Computed values

r2SCAN predicts that ZnEu2Si2O7 [P-421m, #113] has a formation energy relative to the convex hull of 0.0 meV per atom, a crystal binding energy relative to isolated atoms of 5.89 eV atom⁻¹, a DOS at the Fermi level of 0.05 per eV per atom, a γ_band of 1.4 mJ/(mol K²) and a calculated density of 5.42 g/cm³.
r2SCAN predicts that Zn2AuMgLa [Imm2, #44] has a formation energy relative to the convex hull of 46 meV per atom, a crystal binding energy relative to isolated atoms of 2.89 eV atom⁻¹, a DOS at the Fermi level of 0.57 per eV per atom, a γ_band of 6.70 mJ/(mol K²), a calculated density of 7.64 g/cm³ and a SOC-corrected formation energy of -0.506 eV atom⁻¹.
r2SCAN predicts that Al5CuZr2 [Pbam, #55] has a formation energy relative to the convex hull of 1 meV per atom, a crystal binding energy relative to isolated atoms of 4.68 eV atom⁻¹, a DOS at the Fermi level of 0.26 per eV per atom, a γ_band of 4.80 mJ/(mol K²) and a calculated density of 4.77 g/cm³.
r2SCAN gives Sc2SiSe [R-3m, #166] a formation energy relative to the convex hull of 57 meV per atom, a crystal binding energy relative to isolated atoms of 5.13 eV atom⁻¹, a DOS at the Fermi level of 0.17 per eV per atom, a γ_band of 1.60 mJ/(mol K²) and a calculated density of 3.96 g/cm³.